First-principles data

r2SCAN predicts that the 57Fe Mössbauer effect in orthorhombic HfTi$_5$Fe$_6$ [Cmmm, #65] has a mean isomer shift against α-iron of -0.25 mm/s.